Calculated properties

With DFT-r2SCAN, we obtain for Ti3Ga intermetallic [I4/mmm, no. 139] an energy above the ground-state hull of 5 meV/atom, a density of states at the Fermi level of 0.68 per eV per atom, an unrenormalized Sommerfeld coefficient γ_0 of 6.44 mJ/(mol K²) and a density of 5.41 g/cc.

Calculations on Cu2ZrP2 [P-3m1] with DFT-r2SCAN yield a minimum optical phonon frequency ω_min at the Γ point (imaginary modes negative) of 107.8 1/cm, an orientation-averaged linear thermal expansion coefficient α_L(300 K) of 11.47 ppm/°C, a thermodynamic Grüneisen parameter γ_th at 300 K of 1.952, a heat capacity at constant pressure (300 K) of 115.55 J/(mol K) and a standard entropy at 298.15 K of 147.55 J/(mol K).

Calculations on Cr6CoRh intermetallic [P-4m2, no. 115] (periodic 2/2 multilayer) with PBEsol+DMFT yield an electronic heat capacity coefficient of 51.272 mJ/(mol K²).

Calculations on the molybdenum boride MoB3 [R-3m, no. 166] ((0001)-plane biaxial strain: +0.8%) with PBEsol+DMFT yield an electronic heat capacity coefficient of 1.168 mJ/(mol K²).

Calculations on MgBeGe2As4 [I-4, no. 82] with PET-OMAD-S (machine-learned potential) yield a minimum optical phonon frequency ω_min at the Γ point (imaginary modes negative) of 72.83 1/cm, an orientation-averaged linear thermal expansion coefficient α_L(300 K) of 6.111 ppm/°C, a thermodynamic Grüneisen parameter γ_th at 300 K of 0.669, a heat capacity at constant pressure (300 K) of 179.60 J/(mol K) and a standard entropy at 298.15 K of 242.96 J/(mol K).

With DFT-r2SCAN, we obtain for Cu3Ag intermetallic [Cmcm, no. 63] an energy above the ground-state hull of 96 meV/atom, a cohesive energy of 3.54 eV atom⁻¹, a density of states at the Fermi level of 0.30 per eV per atom, an unrenormalized Sommerfeld coefficient γ_0 of 2.80 mJ/(mol K²) and a density of 9.56 g/cc.

Calculations on the zirconium titanium rhodium arsenide ZrTi2Rh4As4 [Pm, no. 6] with DFT-r2SCAN yield an energy above the ground-state hull of 108 meV/atom, a cohesive energy of 5.25 eV atom⁻¹, a density of states at the Fermi level of 0.70 per eV per atom, an unrenormalized Sommerfeld coefficient γ_0 of 18.3 mJ/(mol K²) and a density of 8.20 g/cc.

Calculations on the palladium gold phosphide Pd5AuP [P4/mmm, no. 123] with DFT-r2SCAN yield an energy above the ground-state hull of 13 meV/atom, a cohesive energy of 4.23 eV atom⁻¹, a density of states at the Fermi level of 0.41 per eV per atom, an unrenormalized Sommerfeld coefficient γ_0 of 6.86 mJ/(mol K²), a density of 11.74 g/cc and a formation energy per atom including spin-orbit coupling of -0.330 eV atom⁻¹.

With r2SCAN, harmonic, at constant volume, we obtain for the tantalum gold carbide Ta3Au2C2 [P-3m1, no. 164] a harmonic vibrational heat capacity at 298 K calculated with r2SCAN of 145.6 J/(mol K).

With PBEsol+DMFT, we obtain for Ni2BC [P21/m, no. 11] an electronic heat capacity coefficient of 4.940 mJ/(mol K²).

Calculations on KYP4O12 [C2/c] with DFT-r2SCAN yield a constant-volume heat capacity at 50 K of 50 J/(mol K), a constant-volume heat capacity at 100 K of 124 J/(mol K), a constant-volume heat capacity at 200 K of 225 J/(mol K), a constant-volume heat capacity at 298 K of 288 J/(mol K), a constant-volume heat capacity at 600 K of 382 J/(mol K) and a constant-volume heat capacity at 1000 K of 421 J/(mol K).

Calculations on Ca3MgNi2 intermetallic [C2/m, no. 12] with r2SCAN+rVV10 yield an energy above the ground-state hull of 42 meV/atom, a cohesive energy of 3.10 eV atom⁻¹, a density of states at the Fermi level of 0.60 per eV per atom, an unrenormalized Sommerfeld coefficient γ_0 of 8.46 mJ/(mol K²) and a density of 2.72 g/cc.